First-principles data

## S6 Tl2 Zr3 (space group C2/m)
r2SCAN, harmonic results
upper bound over lower bound of the lowest forbidden phonon frequency range (DFT-r2SCAN, 1 if there is none): 1.33
ZPVE (r²SCAN): 32.5 meV atom⁻¹
r2SCAN vibrational entropy at 298 K: 403 J/(mol K)